crystal	symmetry	functional	⟨d⟩ from the Ge site to its 6 NNs [Å]
Y5Ge	C2/m	PBEsol	2.856